Computed values

DFT (r2SCAN) gives the inner-shell 3d electrons of Sr atoms in Sr2Ti6O13 (strontium titanium oxide) in C2/m (reference: strontium, in space group 225) a BE relative to the VBM of 134.93 eV, a ΔBE of 0.73 eV, an initial-state core-level shift of -0.91 eV and a screening correction to the initial-state core-level shift of 1.64 eV.

DFT (r2SCAN) predicts that the inner-shell 4f electrons of Bi atoms in eulytite (Bi4Si3O12) (reference: bismuth, in space group 166) has a BE relative to the VBM of 157.41 eV, a ΔBE of 0.41 eV, an initial-state core-level shift of -1.23 eV and a screening correction to the initial-state core-level shift of 1.64 eV.

hybrid DFT (HSE06) predicts that the inner-shell 2p3/2 electrons of Cu atoms in Ga2Cu2SeS3 in C2 has a BE relative to the VBM of 929.57 eV.

hybrid DFT (HSE06) gives the inner-shell 1s electrons of C atoms in 2H-SiC in P63mc a BE relative to the VBM of 280.93 eV.

DFT (r2SCAN) gives the inner-shell 3d electrons of Ge atoms in cristobalite-like GeSe2 in I-42d (reference: germanium, in space group 227) a BE relative to the VBM of 29.82 eV, a ΔBE of 0.46 eV, an initial-state core-level shift of 0.17 eV and a screening correction to the initial-state core-level shift of 0.29 eV.

hybrid DFT (HSE06) predicts that the inner-shell 1s electrons of O atoms in Al2Ge2O7 in C2/c has a BE relative to the VBM of 527.49 eV.

hybrid DFT (HSE06) gives the inner-shell 2p3/2 electrons of Ca atoms in CaSn2O3 (calcium tin oxide) in Pnma a BE relative to the VBM of 344.21 eV.

r2SCAN+U predicts that the inner-shell 3d5/2 electrons of Nb atoms in TiNb3O6 (titanium niobium oxide) in R-3 has a BE relative to the VBM of 204.22 eV.